First-principles data

| Crystal | Symmetry | System | Theory | Remark | Result |
|---|---|---|---|---|---|
| Y3ZnAl3Si2 | P-62m | - | r²SCAN | - | Fermi-level DOS projected onto Y 4d orbitals (per eV per Y atom) 0.64; Fermi-level DOS projected onto Zn 3d orbitals (per eV per Zn atom) 0.023; Fermi-level DOS projected onto Al 3p orbitals (per eV per Al atom) 0.22; Fermi-level DOS projected onto Si 3p orbitals (per eV per Si atom) 0.23 |
| (101) AlCaGeN3 surface | P21 | - | G0W0 from r2SCAN, with the vacuum from r2SCAN | - | surface ionization energy (G0W0) 6.37 eV; surface EA (G0W0) 1.35 eV |
| BaSr2CaCu | P4/mmm | - | r²SCAN | - | atomic volume 45.0 Å3/atom |
| (011) ordered Mg0.25Zn0.75S surface | Pm | MgZnS2-terminated, with Zn2S2 beneath, from the bulk band edges | r²SCAN | - | surface electron affinity (EA) 3.18 eV |
| S2Se2SnTa | P-3m1 | - | HSE | - | calculated bandgap 0.00 eV |
| orthorhombic B2CU | - | - | r²SCAN | - | modulus of rigidity 153 GPa; modulus of elasticity in tension 360 GPa; Poisson's ratio σ 0.17; ρ 10.2 g cm⁻³; bulk modulus of elasticity 181 GPa; universal anisotropic index 0.30 |
| K2O6PtRh2 | C2/m | - | r²SCAN | - | hole effective mass along a 4.8 m0; m_h* (∥ b) 5.1 m0; m_h* (⊥ ab plane) 50 m0 |
| Ga4La2MgPd3 | P-4m2 | - | r²SCAN | - | electric field gradient V_zz at La 8.03 ×10²¹ V/m²; lanthanum electric field gradient (EFG) asymmetry parameter 0.14; magnitude of e²qQ/h at the La site 40.0 MHz; highest NQR transition frequency for La 8.55 MHz; electric field gradient V_zz at Mg -0.44 ×10²¹ V/m²; magnesium electric field gradient (EFG) asymmetry parameter 0.00 |
| Co3MnScZr | R3m | - | r2SCAN + spin-orbit coupling | - | orbital magnetic moment of cobalt with spins along the a axis 0.072 μ_B |
| CrCs3Sc2Se6 | C2/m | - | r2SCAN+rVV10 | - | electric field gradient V_zz at Sc 0.80 ×10²¹ V/m²; scandium electric field gradient (EFG) asymmetry parameter 0.10; magnitude of e²qQ/h at the Sc site 4.27 MHz; highest NQR transition frequency for Sc 0.914 MHz; electric field gradient V_zz at Cr -0.31 ×10²¹ V/m²; chromium electric field gradient (EFG) asymmetry parameter 0.75 |
| tungsten sulfoselenide | P-3m1 | - | r2SCAN+rVV10 | - | bulk-to-shear modulus ratio 1.38; longitudinal sound velocity 3.63 km s⁻¹; transverse acoustic velocity 2.20 km s⁻¹; Debye-averaged speed of sound 2.43 km s⁻¹; Debye temperature 270 K; theoretical minimum κ_L 0.62 W m⁻¹ K⁻¹ |
| Sc2BiS | R-3m | - | r²SCAN | - | plasma energy ħω_p 3.62 eV; Fermi velocity v_F (rms) 4.58 ×10⁵ m/s; ρ_0λ product 17.6 ×10⁻¹⁶ Ω m²; minimum plasma energy ħω_p 2.28 eV; plasma frequency along the direction where it is highest 4.13 eV; ρλ product along the best axis 13.7 ×10⁻¹⁶ Ω m² |
| Ac2CuO6Sn | C2/m | - | HSE | - | calculated bandgap 3.60 eV |
| O5VW | Amm2 | with the lattice vectors of RuWO5 | GGA-PBEsol | - | lowest ω_opt(Γ) (< 0 if imaginary) -460.0 cm⁻¹ |
| Fe5Pt4 | I4/mmm | - | r²SCAN | - | modulus of rigidity 67.4 GPa; modulus of elasticity in tension 182 GPa; Poisson's ratio σ 0.35; ρ 14.1 g cm⁻³; bulk modulus of elasticity 207 GPa; universal anisotropic index 0.92 |
| chalcopyrite manganese germanium diarsenide | - | - | optB88-vdW | - | atomic volume 23.5 Å3/atom |
| C11H9BrCl2O2 | P-1 | - | r2SCAN+rVV10 | - | effective mass of holes at an angle of 13° to [11−1] 4.3 m0; hole effective mass at 23° from the normal to the bc plane 11 m0; effective mass of holes at an angle of 15° to [011] 22 m0 |
| InSbSe | P-3m1 | - | r2SCANh | - | calculated bandgap 0.81 eV |
| Eu2Rh4AsP3 | Amm2 | - | GGA-PBEsol | - | lowest ω_opt(Γ) (< 0 if imaginary) 97.70 cm⁻¹ |
| ordered Hf0.5Zr0.5O2 | Cmmm | germanium replacing zirconium | HSE | - | PL FWHM (300 K, electron capture, initial charge +1) 0.75 eV |
| (001) As2BaFeNi surface | I-4m2 | terminated by a half layer of Ba, with As beneath | r²SCAN | - | work function 1.24 eV |
| C6NbTa2Ti3 | P-3m1 | - | PET-OMAD-S (machine-learned potential) | without LO-TO splitting | highest optical phonon frequency at Γ 706 cm⁻¹ |
| (101) GaHf2Sb3 surface | P-4m2 | terminated by a half layer of Sb, with Sb and 2 Hf beneath | r²SCAN | - | work function 4.60 eV |
| BaCo3O6 | C2/m | - | r2SCAN+U | - | vibrational Helmholtz free energy at 50 K 77 meV per atom; vibrational Helmholtz free energy at 100 K 76 meV per atom; vibrational Helmholtz free energy at 200 K 69 meV per atom; vibrational Helmholtz free energy at 298 K 55 meV per atom; vibrational Helmholtz free energy at 600 K -19 meV per atom; vibrational Helmholtz free energy at 1000 K -171 meV per atom |